Simulation summary

Within r2SCAN meta-GGA, Ti3TaN4 [R-3m] is found to have a unit cell volume (hexagonal axes) of 469.4 Å³ and a number of atoms in the cell of 48.
ScHfN2 [P4/mmm] was studied in DFT (PBEsol), where its unit cell volume equals 44.74 Å³ and its number of formula units Z equals 1.
Li2VF6 [P4_2/mnm] was studied in r2SCAN+U, where its conventional cell volume (Z = 2) equals 185.9 Å³.
Within DFT (PBEsol), In3Ga2P3As2 [Imm2] is found to have a volume of the unit cell of 483.9 Å³ and a number of formula units Z of 2.
beta-Al2TiO5 [Cmcm] was studied in r2SCANh, where its unit cell volume (32 atoms) equals 322.2 Å³.
Within r2SCAN meta-GGA, Ra2NiPdH6 [I4/mmm] is found to have a conventional cell volume (Z = 2) of 279.6 Å³.
Within HSE06+D3, CsNaO [P4/nmm] is found to have a volume of the conventional unit cell (Z = 2) of 116.0 Å³.
RbO3 [P2_1/c] was studied in DFT (PBEsol), where its unit cell volume (Z = 4) equals 277.0 Å³.